Simulation summary

Compound & Space group & Theory & Result \\
\hline
GdOSi & R-3m & DFT (PBEsol) & volume of the conventional unit cell (hexagonal axes, Z = 6) 312.9 Å³; volume per atom 17.38 Å³ \\
C14H12CoF2O6 & P2_1/c & r2SCAN+rVV10 & volume of the conventional unit cell 675.5 Å³; number of formula units Z 2 \\